First-principles data

At the r2SCAN level, Al3AgTa2 in P63/mmc, No. 194 shows an average atomic basin volume of tantalum from Bader analysis of 18.6 Å³, an average atomic basin volume of silver from Bader analysis of 23.2 Å³ and an average atomic basin volume of aluminum from Bader analysis of 10.1 Å³.
According to r²SCAN with HSE06 band edges, Ca-site Ni in calcium silicon nitride (CaSiN2) in Pbca, No. 61 (crystallographic site 8c, frac. coords. [0.24, 0.51, 0.57]) (remark: further charges may be stable) has a zero-phonon line for electron capture in charge state 0 of 2.60 eV, a lattice relaxation energy for electron capture by the 0 charge state of 0.82 eV, a mean energy of the phonons coupled to electron capture by a center of charge 0 of 66 meV, a classical barrier for nonradiative electron capture in the 0 charge state of 0.97 eV, a PL peak position for radiative electron capture by the 0 charge state of 1.78 eV and an emission bandwidth at 300 K for electron capture by a center of charge 0 of 0.59 eV.
According to MEAM (force field), Fe3CoMn2 in P-3m1, No. 164 has a vt (polycrystal) of 3.018 km/s and a Debye characteristic temperature from elastic data of 441.7 K.
At the r2SCAN level, PbBiO2Cl in Cmcm shows a splitting of the top two valence bands of 0.00 eV.